First-principles data

According to r2SCAN meta-GGA, CaSi2O5 [P-1] has a magnetic moment of 0.00 μB/formula unit.
According to GGA-PBEsol, Fe13Pt3 [P4/mmm] (remark: another spin order may be lower) has a magnetic moment of 36.12 μB/formula unit.
According to r2SCAN+U, Mn3F8 [P-1] has a magnetic moment of 13.00 μB/formula unit.
According to r2SCAN meta-GGA, LiPa2TaO8 [P2] has a magnetic moment of 0.00 μB/formula unit.
According to LDA+SOC, Ni5Si [Cmmm] has a magnetic moment of 0.00 μB/formula unit.
At the r2SCAN meta-GGA level, Pt3FePdNi3 [P4mm] (remark: another spin order may be lower) shows a magnetic moment of 7.10 μB/formula unit.
At the r2SCAN meta-GGA level, HfGeBr6 [R3] shows a magnetic moment of 0.00 μB/formula unit.
At the r2SCAN meta-GGA level, CoNi2Be5 [P4/mmm] shows a magnetic moment of 0.00 μB/formula unit.
At the r2SCAN meta-GGA level, Sc2O2S [P2_1/m] shows a magnetic moment of 0.00 μB/formula unit.
According to r2SCAN meta-GGA, AgCuF3 [C2/m] has a magnetic moment of 0.00 μB/formula unit.
At the r2SCAN+U level, Co4SiO8 [F-43m] shows a magnetic moment of 0.00 μB/formula unit.
At the r2SCAN meta-GGA level, LiAlS2 [Pmc21] shows a magnetic moment of 0.00 μB/formula unit.
According to r2SCAN meta-GGA, double perovskite Ba2NiWO6 has a magnetic moment of 0.00 μB/formula unit.
According to GGA-PBE, BaSn(BO3)2 [R-3] has a magnetic moment of 0.00 μB/formula unit.
At the r2SCAN meta-GGA level, ScTaOs2 [Fm-3m] shows a magnetic moment of 0.00 μB/formula unit.
According to r2SCAN meta-GGA, PdSeO4 [C2/c] has a magnetic moment of 0.00 μB/formula unit.
According to r2SCAN meta-GGA, Li2LaSiN3 [C2/m] has a magnetic moment of 0.00 μB/formula unit.
According to HSEsol, Li24FeNb7O32 [R3m] (remark: the magnetic order is undecided) has a magnetic moment of 3.00 μB/formula unit.
At the r2SCAN+rVV10 level, KAgRe2O8 [I-4] shows a magnetic moment of 0.00 μB/formula unit.
At the HSE06 hybrid DFT level, Cs2MnF2I4 [I4/mmm] (remark: another spin order may be lower) shows a magnetic moment of 3.01 μB/formula unit.
According to HSE06 hybrid DFT, MgGa2Te4 [I-4] has a magnetic moment of 0.00 μB/formula unit.
At the GGA-PBEsol level, Co3RhFe2Ga2 [Fmmm] (remark: another spin order may be lower) shows a magnetic moment of 9.46 μB/formula unit.
At the r2SCAN+rVV10 level, Hf2MnSe3S3 [Cm] (remark: another spin order may be lower) shows a magnetic moment of 3.00 μB/formula unit.
According to r2SCAN meta-GGA, CdMnS2 [P-3m1] (remark: not the ground state) has a magnetic moment of 5.0 μB/formula unit.
At the r2SCAN meta-GGA level, CdBe2O3 [Cmc21] shows a magnetic moment of 0.00 μB/formula unit.
At the r2SCAN+rVV10 level, Bi6TiO8(PO4)2 [C2] shows a magnetic moment of 0.00 μB/formula unit.
According to r2SCAN+U, VTeF2 [I4_1/amd] has a magnetic moment of 2.0 μB/formula unit.
At the SCAN level, CoAg [P4mm] (remark: another spin order may be lower) shows a magnetic moment of 1.87 μB/formula unit.
According to r2SCAN meta-GGA, HfMo [Fd-3m] has a magnetic moment of 0.00 μB/formula unit.
At the r2SCAN+U level, MgMnV2O6 [C2/c] shows a magnetic moment of 7.0 μB/formula unit.
At the r2SCAN meta-GGA level, SrVGe3O9 [P-6c2] shows a magnetic moment of 0.00 μB/formula unit.
At the r2SCAN+rVV10 level, α-Nd2S3 (remark: 4f moments left out) shows a magnetic moment of 0.00 μB/formula unit.